Calculated properties

| Formula | Symmetry | System | Method | Result | lab value |
|---|---|---|---|---|---|
| antifluorite sodium monoxide | - | -3% axial strain in the [001] direction | optB88-vdW | CBM effective mass 0.34 m_0 | - |
| beta-YPS | - | start: r²SCAN | G₀W₀@r2SCAN | smallest direct quasiparticle gap from G0W0 on top of r2SCAN 7.64 eV; E<sub>g</sub>,dir − E<sub>g</sub> (G0W0 on r2SCAN) 0.00 eV | - |
| AcCuBi<sub>2</sub> | P4/nmm | - | PBEsol, from the Fermi surface | directionally averaged Drude plasma energy 4.97 eV | - |
| gallium monophosphide | - | (001) in-plane biaxial strain of +1.6%, no out-of-plane cell relaxation | AM05 | theoretical electronic band gap 1.45 eV | unstrained GaP (F-43m): band gap 2.35 eV |